| Formula | Space group | Functional | Calculated absorption edge offset above Eg [eV] | Direct absorption onset at α = 10 μm⁻¹ [eV] | Direct optical absorption coefficient α at λ = 589 nm [per μm] | η_max of an ideal 0.5 μm thick solar cell (direct transitions only) [%] |
|---|---|---|---|---|---|---|
| Co2LiO4 | #15 | r2SCAN+U shifted to the HSE06 gap | 0.11 | 2.83 | 0.00 | 9.0 |
| SnAgLaSe3 | #63 | r2SCAN+rVV10 shifted to the HSE06 gap | 0.52 | 2.42 | 0.00 | 13.4 |
| Tl2BiSbTe4 | P2/m | r2SCAN+rVV10 shifted to the HSE06 gap | 0.44 | 1.33 | 110 | 10.4 |
| Hf2EuSrO6 | #65 | r2SCAN shifted to the HSE06 gap | 0.14 | 7.03 | 0.00 | 13.2 |
| KH2S4 | #1 | r2SCAN+rVV10 shifted to the HSE06 gap | 0.10 | 2.85 | 0.00 | 7.7 |
| BiTlRa | #156 | r2SCAN shifted to the HSE06 gap with spin–orbit coupling | 0.09 | 0.52 | 49 | 3.9 |
| Sr3ScP3 | P21/c | r2SCAN+rVV10 shifted to the HSE06 gap | 0.02 | 2.61 | 0.00 | 14.9 |
| MgIn2F4 | C2/c | r2SCAN shifted to the HSE06 gap | 0.49 | 2.80 | 0.14 | 13.4 |